DFT results

NaCl-type praseodymium phosphide, positive charge carriers (holes) / r²SCAN + SOC (remark: The undoped crystal's own electrons and holes change the coefficient by 10 μV/K or more up to 10²⁰ per cm³ at 300 K, up to 10²¹ at 600 K and up to 10²¹ at 900 K, and the second set's often at heavier doping and lower temperature too. Those values, of which some even have their sign reversed, hang on the overlap, and on giving electrons and holes the same relaxation time. r2SCAN can close a real gap. In the DFT code and without spin-orbit coupling, HSE06 gives these bands no gap) / Seebeck coefficient S at T = 300 K and doping concentration 1e+18 cm⁻³ -4 μV/K / Seebeck coefficient S at T = 300 K and doping concentration 1e+19 cm⁻³ -4 μV/K / Seebeck coefficient S at T = 300 K and doping concentration 1e+20 cm⁻³ -1 μV/K / Seebeck coefficient S at T = 300 K and doping concentration 1e+21 cm⁻³ 25 μV/K
InGeO3 (space group #162), free carriers (electrons) / r²SCAN + SOC / Seebeck coefficient S at T = 300 K and doping concentration 1e+18 cm⁻³ -322 μV/K / Seebeck coefficient S at T = 300 K and doping concentration 1e+19 cm⁻³ -142 μV/K / Seebeck coefficient S at T = 300 K and doping concentration 1e+20 cm⁻³ -38 μV/K